compound; symmetry; theory; remark; result
CuAu-ordered AlGaAs2; -; DFT (PBEsol); -; "unit-cell volume 92.02 Å³; number of formula units Z 1"
Ga2SeS; Cm; rev-vdW-DF2; doubtful: it relaxed to a cell whose proportions differ from the given one's by over 8%; unit-cell volume (8 atoms) 185.2 Å³
Sn2Rh3Ru3B; P-62m; DFT (PBE); -; unit-cell volume (9 atoms) 132.0 Å³
In2NAs; Cm; DFT (r2SCAN); -; "unit-cell volume 512.1 Å³; number of formula units Z 6"
In3GaBi4; P-43m; BEEF-vdW; -; "unit-cell volume 318.8 Å³; number of formula units Z 1; volume per atom 39.85 Å³"
V2MgO6; C2/m; r²SCAN+rVV10; -; unit-cell volume (18 atoms) 195.3 Å³
Ag2IBr; Imma; PBE+D3; -; "unit-cell volume 843.1 Å³; number of formula units Z 8"
V4MnRu5; P4/mmm; DFT (r2SCAN); -; unit-cell volume (10 atoms) 135.0 Å³
AlGa2InSb4; P-42m; MACE-MPA-0 (machine-learned potential); -; "unit-cell volume 250.8 Å³; number of atoms in the cell 8; volume per atom 31.35 Å³"
La2ZnCd; Pmm2; hybrid DFT (HSE06); -; "unit-cell volume (4 atoms) 115.9 Å³; volume per atom 28.97 Å³"
CdZnHgBeS4; Cm; DFT (r2SCAN); -; unit-cell volume (Z = 2) 333.7 Å³
ZnPbS2; R-3m; PET-MAD-S 1.6 (machine-learned potential); -; unit-cell volume (hexagonal axes, Z = 3) 251.5 Å³
PaHgBaBr6; P-31c; r²SCAN+rVV10; -; "unit-cell volume 756.0 Å³; number of atoms in the cell 18"
Sn3GaSb; C2/m; r²SCAN+rVV10; -; "unit-cell volume 646.6 Å³; number of formula units Z 4"
PNO; Cc; DFT (r2SCAN); -; "unit-cell volume 150.1 Å³; number of formula units Z 4"
α-Li2O; -; rigid-ion Morse (force field); -; "unit-cell volume 98.82 Å³; number of atoms in the cell 12; volume per atom 8.235 Å³"
zinc-blende SiGe; F-43m; RPBE; -; "unit-cell volume 183.5 Å³; number of atoms in the cell 8; volume per atom 22.94 Å³"
Rh4Ti6Sr; P4/nmm; DFT (r2SCAN); -; unit-cell volume (22 atoms) 395.6 Å³
NbTa5C4; P4/m; DFT (PBEsol); -; "unit-cell volume 118.3 Å³; number of formula units Z 1"
GaZn2Cu; Pmm2; hybrid DFT (HSE06); -; "unit-cell volume 57.65 Å³; number of formula units Z 1"
Zn3Hg2Mg2Te7; R3m; PBEsol0+SOC; -; "unit-cell volume (hexagonal axes, 42 atoms) 1298 Å³; volume per atom 30.92 Å³"
Lu2LiS3; Immm; DFT (r2SCAN); -; "unit-cell volume 229.2 Å³; number of atoms in the cell 12; volume per atom 19.10 Å³"
SnSi3GeC5; C2221; MACE-MPA-0 (machine-learned potential); -; "unit-cell volume (40 atoms) 477.6 Å³; volume per atom 11.94 Å³"
Zr3Tl; Pm-3n; DFT (r2SCAN); -; "unit-cell volume (8 atoms) 180.2 Å³; volume per atom 22.53 Å³"
BaCaZr2O6; P4/mmm; DFT (PBEsol); -; "unit-cell volume 142.4 Å³; number of atoms in the cell 10; volume per atom 14.24 Å³"
Ga11Zn; P6/mmm; DFT (r2SCAN); -; unit-cell volume (12 atoms) 214.3 Å³
Ru3WTa; Cmcm; MS-PBEl; -; unit-cell volume (Z = 4) 303.8 Å³
BiTeBr; P21/m; rVV10; doubtful: it relaxed to a cell whose proportions differ from the given one's by over 8%; "unit-cell volume (Z = 2) 219.8 Å³; volume per atom 36.64 Å³"
SnPbRb2Br6; P21/c; r²SCAN+rVV10; -; "unit-cell volume (20 atoms) 725.0 Å³; volume per atom 36.25 Å³"
epsilon-TaN; P-62m; DFT (PBEsol); -; unit-cell volume (Z = 3) 67.27 Å³
La5P4S; I4/mmm; SevenNet-0 (machine-learned potential); -; unit-cell volume (20 atoms) 545.0 Å³
CrAlSc3N5; Cm; DFT (r2SCAN); -; unit-cell volume (Z = 16) 1699 Å³